When C14 Laves phase YbCd₂ is calculated with r2SCAN, the magnetic moment per formula unit is 0.00 μB.
We ran r2SCAN on orthorhombic Fe₁₄AlGe (Cmmm) and found that its magnetic moment per formula unit is 35.90 μB.
When tetragonal Yb₂BeSi₂O₇ (P-42₁m) is calculated with r2SCAN, the magnetic moment per formula unit is 0.00 μB.
When ScFe2Ir5 (I4/mmm) is calculated with r2SCAN, the magnetic moment per formula unit is 0.00 μB.